compound & symmetry & system & functional & highest power factor over relaxation time (300 K) [×10¹⁰ W/(m K² s)] & highest power factor over relaxation time (600 K) [×10¹⁰ W/(m K² s)] & highest power factor over relaxation time (900 K) [×10¹⁰ W/(m K² s)] \\
\hline
trigonal Sc$_2$In$_4$O$_9$ & #165 & conduction electrons & HSE06+SOC & 2.3 & 6.8 & 12 \\